DFT results

Crystal	Space group	Method	Result
CaCo2Ga9	P6/mmm	DFT-r2SCAN	unit-cell volume (Z = 1) 200.5 Å³
NbMoCr2N2	P4mm	DFT-PBE	unit-cell volume 65.78 Å³; number of formula units Z 1
TaAl2	Cmmm	PET-OMAD-S (machine-learned potential)	unit-cell volume 189.7 Å³; number of atoms in the cell 12; volume per atom 15.81 Å³
InB2N2As	Cm	DFT-PBEsol	unit-cell volume (24 atoms) 386.5 Å³